Simulation summary

At the r²SCAN level, Pb4SSe2Te in #66 shows a unit cell volume of 965.8 Å³, a number of formula units Z of 4 and a volume per atom of 30.18 Å³.
According to SevenNet-0 (machine-learned potential), Mg2Ge2S3Se in #12 has a volume of the conventional unit cell of 311.3 Å³ and a number of formula units Z of 2.